Within DFT (r2SCAN), a (10-11)-oriented surface of Zr5Sb4 (P63/mcm) is found to have a surface energy of 1.0 J/m².
CoCrS3 (P21/m) (at 300 K) was studied in DFT (r2SCAN), where its lattice thermal conductivity equals 12 W/(m K), its isotopically pure lattice thermal conductivity equals 12 W/(m K), its lattice thermal conductivity in 100 nm grains equals 7.2 W/(m K), its lattice thermal diffusivity equals 5.4 mm²/s, its isochoric heat capacity equals 2.21 MJ/(m³ K) and its heat capacity weighted anharmonic linewidth percent of frequency equals 0.72.
tetragonal Ba2ZnN2 (001) on a cubic CaSe (100) substrate was studied in r²SCAN+rVV10 with HSE06 band edges, where its valence offset (film less substrate) equals -0.0920 eV and its conduction offset (film less substrate) equals -1.75 eV.
CoPdGe2 (Pmc21) (1 + 1 superlattice) was studied in hybrid DFT (HSE06), where its calculated band gap equals 0.0 eV.
Holes in PtP2S6 (C2) was studied in HSE06 + SOC, where its Seebeck coefficient at 300 K (doping 1e+18 per cm³) equals 542 μV/K, its Seebeck coefficient at 300 K (doping 1e+19 per cm³) equals 346 μV/K, its Seebeck coefficient at 300 K (doping 1e+20 per cm³) equals 173 μV/K and its Seebeck coefficient at 300 K (doping 1e+21 per cm³) equals 73 μV/K.
Within PET-MAD-S 1.6 (machine-learned potential), CsAg5Bi2 (P3m1) (remark: without LO-TO splitting) is found to have a top optical phonon of 148 cm⁻¹.
Y2AgS (Cmcm) was studied in DFT (r2SCAN), where its width of hyperbolic range equals 0.00 eV and its mean interband ε2 from 800 to 2500 nm equals 32.
Within DFT (r2SCAN), Sr2AuSn (P4/mmm) is found to have a daylight through a 10 nm film of 49 %, a width of hyperbolic range of 0.00 eV and a mean interband ε2 from 800 to 2500 nm of 27.
Within DFT (r2SCAN), Y6AgGa5 (Cmmm) is found to have a field gradient Vzz (Ag) of 0.67 ×10²¹ V/m² and a field gradient's asymmetry (Ag) of 0.18.
Within r²SCAN+rVV10, Nb3BrCl7 (Cm) is found to have a net moment of 0.1 μB per atom.
Li2SrCu2As2 (R-3m) was studied in DFT (r2SCAN), where its states at the Fermi level per eV per atom of its element (Sr 4d) equals 0.26, its states at the Fermi level per eV per atom of its element (Cu 3d) equals 0.037, its states at the Fermi level per eV per atom of its element (As 4s) equals 0.002 and its states at the Fermi level per eV per atom of its element (As 4p) equals 0.089.
Within rVV10, C7H6FN3O4S2 (P1) is found to have a shear modulus (Hill average) of 6.46 GPa, a Young's modulus (Hill average) of 16.99 GPa and a Poisson's ratio (Hill average) of 0.314.
Rb2ZnAsH (P21/m) was studied in DFT (r2SCAN), where its r2SCAN gap without the coupling equals 1.97 eV.
MgNi7Sn8(BO3)16 (R-3) was studied in r²SCAN+U, where its shear modulus equals 92 GPa and its Young's modulus equals 235 GPa.
NaNdO2 (I41/amd) was studied in DFT (r2SCAN), where its mean Bader charge (Na) equals 0.86 e, its mean Bader charge (Nd) equals 2.12 e and its mean Bader charge (O) equals -1.49 e.
Within r²SCAN+U, MgMn(CO3)2 (R-3) (at 600 K) is found to have a frequency below which heat is carried (50%) of 107 cm-1 and a frequency below which heat is carried (90%) of 260 cm-1.